Computed values

Within r2SCAN+rVV10, SrCaCuTe3 in Cmcm is found to have a quadrupole coupling size (Ca) of 0.278 MHz, a highest NQR line (Ca) of 0.059 MHz, a field gradient Vzz (Cu) of -0.47 ×10²¹ V/m², a field gradient's asymmetry (Cu) of 0.76, a quadrupole coupling size (Cu) of 2.50 MHz and a highest NQR line (Cu) of 1.37 MHz.

Within WC, Ba2YAg5S6 in C2/m (remark: doubtful: it includes the strain energy of another functional's geometry) is found to have a formation energy of -1.08 eV/atom.

Within GGA-PBEsol, CoP in I4_1md is found to have a lowest optical phonon at the zone centre (negative if imaginary) of 118.4 cm⁻¹.

Within HSE, InAlCl4 in P2_12_12_1 is found to have a calculated least direct gap of 4.84 eV and a calculated band gap with spin-orbit coupling of 4.78 eV.

Ba2ZnTeO6 in Fm-3m was studied in DD-r2SCANH with spin-orbit coupling, where its excess of the least direct gap over the band gap by DD-r2SCANH equals 0.00 eV.

Within r2SCAN+rVV10, C10H5ClO3 in P-1 is found to have an electron effective mass of 7.30 m_e.

LiLaGe2 in Pnma was studied in HSE06+SOC, where its undoped conductivity over relaxation time (a, 300 K) equals 71 ×10¹⁸ per Ω m s, its undoped conductivity over relaxation time (a, 600 K) equals 69 ×10¹⁸ per Ω m s, its undoped conductivity over relaxation time (a, 900 K) equals 67 ×10¹⁸ per Ω m s, its undoped conductivity over relaxation time (b, 300 K) equals 150 ×10¹⁸ per Ω m s, its undoped conductivity over relaxation time (b, 600 K) equals 150 ×10¹⁸ per Ω m s and its undoped conductivity over relaxation time (b, 900 K) equals 160 ×10¹⁸ per Ω m s.

Within r²SCAN, the ZnGa2O4 spinel (110) surface (top layer a half layer of O, then a half layer of Ga, a half layer of O and ZnGaO2) is found to have a filled surface states above valence top of 0.99 eV and a tensile surface stress averaged over directions of -0.6 N/m.

Nb3Mn3C in I41md was studied in r²SCAN, where its bulk modulus equals 149 GPa.

Within r2SCAN+U, the BiMnGaO5 (001) surface in Pbam (top layer a half layer of Bi2O2, then MnO2) is found to have an outer atoms move out from slab middle (Bi) of -0.23 Å and an outer atoms move out from slab middle (O) of -0.16 Å.

Within r2SCAN shifted to the HSE06 gap, LiTa3Ir4Sb4 in I-42m is found to have a calculated onset above band gap of 0.75 eV, an onset of direct absorption at 10 per μm of 2.55 eV, a direct absorption at 589 nm of 3.3 per μm and an efficiency of an ideal solar cell 0.5 μm thick by direct absorption of 12.3 %.

EuRh2P2 in I4/mmm was studied in r²SCAN, where its formation energy equals -1.09 eV/atom.